{"compound": "MgSb2Se4", "space_group": "R-3m", "method": "a learned potential, harmonic, on a structure that the potential relaxed and DFT didn't", "lowest optical phonon at Γ (negative if imaginary) by a learned potential [cm⁻¹]": 38, "highest phonon at Γ without the LO shift by a learned potential [cm⁻¹]": 261, "lowest phonon among the waves that double the cell (negative if imaginary) by a learned potential [cm⁻¹]": 19, "most imaginary phonon (negative, or 0 if there is none) by a learned potential [cm⁻¹]": 0, "top of the phonon spectrum by a learned potential [cm⁻¹]": 289, "mean phonon frequency by a learned potential [cm⁻¹]": 126}
{"compound": "Bi12Ga11BO48", "space_group": "Cmmm", "method": "a learned potential, harmonic, on a structure that the potential relaxed and DFT didn't", "lowest optical phonon at Γ (negative if imaginary) by a learned potential [cm⁻¹]": -577, "highest phonon at Γ without the LO shift by a learned potential [cm⁻¹]": 828, "lowest phonon among the waves that double the cell (negative if imaginary) by a learned potential [cm⁻¹]": -578, "most imaginary phonon (negative, or 0 if there is none) by a learned potential [cm⁻¹]": -578, "top of the phonon spectrum by a learned potential [cm⁻¹]": 852}
{"compound": "CaMgAl4C4", "space_group": "#10", "system": "element: Mg", "method": "a learned potential, harmonic, on a structure that the potential relaxed and DFT didn't", "lowest optical phonon at Γ (negative if imaginary) by a learned potential [cm⁻¹]": 179, "highest phonon at Γ without the LO shift by a learned potential [cm⁻¹]": 711, "lowest phonon among the waves that double the cell (negative if imaginary) by a learned potential [cm⁻¹]": 124, "most imaginary phonon (negative, or 0 if there is none) by a learned potential [cm⁻¹]": 0, "top of the phonon spectrum by a learned potential [cm⁻¹]": 794, "mean phonon frequency by a learned potential [cm⁻¹]": 422}